DFT results

Q: What does DFT-r2SCAN give for tetragonal Ag4AuF (space group P4/mmm)?
A: The unit cell volume is 95.64 Å³ and the number of formula units Z is 1.

Task: estimate the MACE-MPA-0 (machine-learned potential) result for BaSrHfTiO6 (space group Pmmm).
Answer: unit cell volume 135.9 Å³ and number of formula units Z 1

Task: estimate the DFT-PBEsol result for Pu2Co (space group P-62m).
Answer: unit cell volume 173.6 Å³ and number of atoms in the cell 9

Task: estimate the r2SCAN+rVV10 result for hexagonal NaTe (space group P6_3/mmc).
Answer: unit cell volume 126.5 Å³ and number of atoms in the cell 4